CrF7Na2Pd (Imma, orthorhombic) by HSE06 (remark: doubtful: the cells may be in different spin or electronic states, so their differences needn't come from the stated change) => calculated energy band gap 3.62 eV
CaRh2Ge2 (I4/mmm) by r²SCAN => calculated energy band gap 0.00 eV